Simulation summary

Q: What does r2SCAN+rVV10 give for orthorhombic tin(II) oxide (No. 57)?
A: The average electron effective mass is 0.38 mₑ.

Task: estimate the r2SCAN with HSE06 band edges result for the point defect Pt_Zr in monoclinic zirconium(IV) oxide (in the growth regime where the defect forms most readily).
Answer: defect formation energy of the 0 charge state for EF at the valence band edge 1.59 eV, defect formation energy of the -1 charge state for EF at the valence band edge 4.97 eV, defect formation energy of the -2 charge state for EF at the valence band edge 7.46 eV, defect formation energy of the -3 charge state for EF at the valence band edge 12.38 eV and defect formation energy of the -4 charge state for EF at the valence band edge 16.36 eV